Ir1 P2 Si3 (P1, No. 1) by r2SCAN -> cell volume V 200.3 Å³, number of formula units Z 2, volume per atom 16.69 Å³
Ga1 N7 Sc6 (Immm, No. 71) by SevenNet-l3i5 (machine-learned potential) -> unit cell volume 317.0 Å³, number of atoms in the cell 28
IrPd3Pt4Si4 (P-43m) by OFR2 -> unit-cell volume 180.8 Å³, number of formula units Z 1
S4 Sn1 Zr1 (Cm, No. 8) by r2SCAN+D3(BJ) -> cell volume 556.3 Å³, number of formula units Z 4
Ge1 Ir1 Mn2 (F-43m, No. 216) by MACE-MPA-0 (machine-learned potential) -> unit cell volume (16 atoms) 215.3 Å³
BaSrF4 (P4/mmm) by PET-MAD-S 1.6 (machine-learned potential) -> volume of the unit cell 107.7 Å³, number of formula units Z 1
magnesium metastannate (R32, No. 155) by PBEsol -> unit cell volume (hexagonal axes, 30 atoms) 339.4 Å³, volume per atom 11.31 Å³
Ba1 Se2 Sr2 Te1 (Cc, No. 9) by r2SCAN -> cell volume V (Z = 4) 844.5 Å³
Se1 Si1 Ti1 (P4/nmm, No. 129) by r2SCAN -> unit cell volume 105.0 Å³, number of atoms in the cell 6, volume per atom 17.50 Å³
Ca4Se3Te (Cm) by PBEsol -> unit-cell volume 580.5 Å³, number of formula units Z 2
Hg2 S1 Se1 Te2 Zn2 (Pm, No. 6) by Stillinger-Weber (force field) -> volume of the conventional unit cell 427.5 Å³, number of formula units Z 2
ZnGaSbS (Cm) by PET-OMat-S (machine-learned potential) -> volume of the unit cell (8 atoms) 203.1 Å³
Hg1 Y1 (Pm-3m, No. 221) by MACE-MPA-0 (machine-learned potential) -> conventional cell volume 51.86 Å³, number of atoms in the cell 2
Cr2 Mo1 N4 Ru1 (Pmm2, No. 25) by SevenNet-0 (machine-learned potential) -> cell volume (8 atoms) 73.94 Å³
As1 Ga2 In2 Sb3 (Pmm2, No. 25) by vdW-DF2 -> unit cell volume 277.1 Å³, number of formula units Z 1
In8Ga6AlMoF32 (P1) by r2SCAN -> unit cell volume 706.1 Å³, number of atoms in the cell 48
rubidium germanium tribromide (I4/mcm, No. 140) by r2SCAN+rVV10 -> unit cell volume 643.0 Å³, number of formula units Z 4, volume per atom 32.15 Å³
Bi1 Sb5 Te6 (P3m1, No. 156) by PBE+D3(BJ) -> cell volume 378.1 Å³, number of atoms in the cell 12, volume per atom 31.51 Å³
Ag1 F6 Ru1 Tl1 (F-43m, No. 216) by SevenNet-l3i5 (machine-learned potential) -> cell volume V 592.9 Å³, number of formula units Z 4
Ba4 La1 Mg5 (P4/mmm, No. 123) by r2SCAN -> unit cell volume (Z = 1) 396.6 Å³, volume per atom 39.66 Å³
Ge2 Hf2 I1 P1 (P4mm, No. 99) by PBE -> unit cell volume (Z = 1) 124.0 Å³
Al1 Pt4 (I4/m, No. 87) by SG4 -> unit cell volume (10 atoms) 147.5 Å³, volume per atom 14.75 Å³
BaCeCuTe3 (Cmcm) by r2SCAN+rVV10 -> cell volume (24 atoms) 782.6 Å³
Bi1 P2 (P2_1/m, No. 11) by PBE+D3(BJ) -> volume of the conventional unit cell 128.7 Å³, number of formula units Z 2